## monoclinic CuScSe$_{2}$ (space group C2/m)
r2SCAN results
unit cell volume: 331.8 Å³
number of atoms in the cell: 16

## wurtzite CdTe (space group P63mc)
PBEsol+D3(BJ) results
unit cell volume: 132.5 Å³
number of formula units Z: 2

## hexagonal MoSe$_{4}$W (space group P$\bar{6}$m2)
rVV10 results
unit cell volume (6 atoms): 128.1 Å³

## monoclinic Hf$_{2}$N$_{4}$NbTi (space group P2/m)
TM results
unit cell volume: 86.66 Å³
number of formula units Z: 1
volume per atom: 10.83 Å³

## rhombohedral Cl$_{2}$Hf (space group R3m)
optB88-vdW results
unit cell volume (hexagonal axes, 9 atoms): 187.3 Å³

## tetragonal Ag$_{2}$NbZr$_{3}$ (space group P4/mmm)
MACE-MPA-0 (machine-learned potential) results
unit cell volume (6 atoms): 124.7 Å³

## Rh (space group Amm2)
PBEsol results
unit cell volume (92 atoms): 1276 Å³
volume per atom: 13.87 Å³

## In2Te (space group P-3m1)
PET-OMAD-S (machine-learned potential) results
unit cell volume (3 atoms): 88.65 Å³
volume per atom: 29.55 Å³

## WMo3S8 (space group P-6m2)
rev-vdW-DF2 results
unit cell volume: 214.8 Å³
number of atoms in the cell: 12
volume per atom: 17.90 Å³

## Ru16AgSi15 (space group Fm-3m)
r2SCAN results
unit cell volume: 1604 Å³
number of formula units Z: 4

## tetragonal Al$_{2}$CuSc$_{3}$ (space group P4/mmm)
PBEsol results
unit cell volume (6 atoms): 108.9 Å³

## CuPt-ordered AsGa$_{2}$Sb
PBEsol results
unit cell volume (hexagonal axes, 12 atoms): 309.4 Å³